First-principles data

| crystal | symmetry | functional | shortest distance from O to its first shell of neighbours [Å] | longest distance from O to its first shell of neighbours [Å] |
|---|---|---|---|---|
| C<sub>8</sub>H<sub>8</sub>BrNO<sub>2</sub> | P2<sub>1</sub> | r²SCAN+D3(BJ) | 1.227 | 1.436 |